Q: What does r2SCAN-L give for intermetallic ScZnBi (space group I4/mmm, tetragonal)?
A: The average DOS within approximately ±0.2 eV of the Fermi level is 0.768 states/eV per atom.

Task: estimate the r2SCAN+rVV10 result for Ta0.48Ti0.27La0.25O2.115 glass (remark: a learned potential made the glass).
Answer: mass density ρ_m 6.59 g/cc

Task: estimate the r2SCAN+U result for rubidium plutonium fluoride (Rb3PuF6) (space group P21/c, monoclinic).
Answer: opposite-spin valence band edge below the VBM 4.39 eV and E_CBM(opposite spin) − E_CBM 0.15 eV

Q: What does r2SCAN meta-GGA give for BeGeP2 (space group I-42d, tetragonal)?
A: The crystallographic density D_x is 3.41 g/cc and the energy relative to competing phases is -39 meV/atom.

Task: estimate the HSE06 hybrid DFT result for the Si–H complex (Si_{Hf}–H_{i}) in baddeleyite-type HfO2.
Answer: (+/−) CTL above the VBM 3.47 eV and (+/−) CTL below the CBM 2.22 eV

Q: What does PET-MAD-S 1.6 (machine-learned potential) give for PbZn4S4Te (space group R3m, rhombohedral) (on the lattice of CdZn4S4Te)?
A: The lowest zone-center optical phonon frequency (negative if imaginary) is -32.96 1/cm.

Q: What does r2SCAN meta-GGA give for titanium tungsten aluminum carbide (Ti2W4Al3C3) (space group C2/c, monoclinic)?
A: The bulk resistivity times mean free path along the axis where the product is largest is 37.1 ×10⁻¹⁶ Ω m².

Q: What does DD-PBE0 give for Sr2SnO2SeS (space group Cm, monoclinic)?
A: The calculated energy gap is 3.42 eV.

Q: What does r2SCAN meta-GGA give for CuCdAlS3 (space group Cm) (+1% biaxial strain in the (001) plane) (remark: without LO-TO splitting)?
A: The highest optical phonon frequency at Γ is 467 1/cm.

Q: What does r2SCAN+rVV10 give for CaSn2P2 (space group R-3m) (remark: doubtful)?
A: The index of refraction n for 589 nm light is 4.285.

Task: estimate the HSE06 hybrid DFT result for a statistically disordered mixed crystal of WSe0.222S1.778 (space group P63/mmc, hexagonal).
Answer: calculated energy gap 1.57 eV

Task: estimate the r2SCAN meta-GGA result for Mg2NiRh5B2 (space group P4/mbm).
Answer: magnetic moment on the nickel atom 1.01 μB

Task: estimate the r2SCAN meta-GGA result for intermetallic Y3Rh4In4 (space group Immm, orthorhombic).
Answer: shortest Rh–In distance 2.64 Å and shortest Y–Rh distance 2.97 Å

Q: What does r2SCAN meta-GGA give for silver copper tantalum sulfide (AgCu2TaS4) (space group I-42m, tetragonal)?
A: The bulk elastic modulus is 75 GPa.

Q: What does r2SCAN meta-GGA give for Y3Pd2Ga (space group P4/mmm)?
A: The shear modulus is 34.1 GPa, the Young's modulus is 90.3 GPa, the Poisson's ratio σ is 0.32, the crystallographic density D_x is 6.94 g/cc, the bulk modulus −V(∂P/∂V) is 85.9 GPa and the Ranganathan–Ostoja-Starzewski anisotropy index is 0.06.

Q: What does r2SCAN meta-GGA give for VTiSiC3 (space group P3m1, trigonal) (+3.6% shear strain between [11-20] and [1-100])?
A: The avg. NN distance r_NN is 1.918 Å, the minimum first-shell distance around Ti is 1.992 Å and the d_max from Ti to its first coordination shell is 2.112 Å.